- Fe2Pt3Ni7 [C2/m]: DFT-PBEsol volume of the unit cell 284.2 Å³, number of formula units Z 2
- LuPd2Sb [Fm-3m]: MACE-MPA-0 (machine-learned potential) cell volume (Z = 4) 301.9 Å³
- skutterudite LaRu4P12: vdW-DF3-opt2 unit cell volume (Z = 2) 528.7 Å³
- Tb3AuSnS7 [P6_3]: DFT-r2SCAN conventional cell volume 524.4 Å³, number of atoms in the cell 24
- Na12B3N7 [P1]: DFT-r2SCAN cell volume 319.9 Å³, number of atoms in the cell 22
- Ti4AlC3 [P6_3/mmc]: DFT (LDA) volume of the conventional unit cell 184.5 Å³, number of formula units Z 2
- Nb5Sn [Cmmm]: DFT-PBEsol conventional cell volume (Z = 2) 216.3 Å³
- Ge4Si3C [R3m]: PET-OMat-S (machine-learned potential) unit cell volume (hexagonal axes, 24 atoms) 463.7 Å³